Calculated properties

Within r2SCAN+rVV10, PbGeMo2S6 in Pc, No. 7 is found to have a bulk modulus of 41 GPa.

Within GFN1-xTB (tight binding), CuAu-ordered Ga2PAs (-3% equibiaxial strain in (001)) is found to have a lowest optical phonon at the zone centre (negative if imaginary) of 69.28 cm⁻¹.

Ni3Te4 in C2/m, No. 12 was studied in r²SCAN, where its mismatch between the filled Ni d states and copper's equals 0.77 eV.

Cs2InGaH4 in P2_1/m, No. 11 (gap: HSE06, wavelength: 589, thickness: 500) was studied in an independent-particle absorption spectrum (r2SCAN, shifted to HSE06's gap), where its calculated height of the onset of absorption above the band gap equals 0.05 eV, its spread of the onset of absorption between polarisations equals 2.28 eV, its absorption coefficient at 589 nm equals 20.08 per μm, its limiting solar efficiency of a film 500 nm thick equals 29.9 %, its refractive index at 589 nm equals 2.21 and its birefringence at 589 nm equals 0.778.

MnFeO(AsO4) in C2/c, No. 15 was studied in r2SCAN+U, where its volume equals 12.3 Å³/atom.

An isolated sheet of Sb4Se3Te3 in Pm, No. 6 (thickness 1 layer) was studied in MACE-MPA-0+D3(BJ) (machine-learned potential), where its cleavage energy equals 0.47 J/m2.

rutile SnO2 in P4_2/mnm, No. 136 (-3% equibiaxial strain in (001)) was studied in MACE-MPA-0+D3(BJ) (machine-learned potential), where its lowest optical phonon at the zone centre (negative if imaginary) equals 56.22 cm⁻¹.

Within r²SCAN, Cs3K5O4 in Cm, No. 8 (NM calculation) is found to have a calculated band gap of 1.61 eV.